| Compound | Space group | Method | Remark | Result |
|---|---|---|---|---|
| BaIr2P2 | I4/mmm | GGA-PBEsol | - | volume of the conventional unit cell (10 atoms) 194.0 Å³ |
| Ca2AgSbS4 | P2/m, No. 10 | PET-OMAD-S (machine-learned potential) | - | cell volume V (Z = 1) 172.1 Å³ |
| WMo2S4Se2 | P-6m2 | GFN1-xTB (tight binding) | doubtful: it relaxed to a cell whose proportions differ from the given one's by over 8% | cell volume V 166.3 Å³; number of atoms in the cell 9; volume per atom 18.48 Å³ |
| BaIn2Ge | Cmcm, No. 63 | r²SCAN | - | unit cell volume (16 atoms) 482.7 Å³ |
| sphalerite-type cadmium selenide | - | GGA-PBEsol | - | conventional cell volume 224.0 Å³; number of atoms in the cell 8 |
| chalcopyrite copper aluminum disulfide | - | r2SCAN+rVV10 | - | conventional cell volume 291.0 Å³; number of formula units Z 4 |
| GdAlSiO | R-3m, No. 166 | r²SCAN | - | unit cell volume (hexagonal axes) 431.8 Å³; number of formula units Z 6 |
| Ca2Zn12Al5 | R-3m | r²SCAN | - | unit-cell volume (hexagonal axes) 933.7 Å³; number of formula units Z 3 |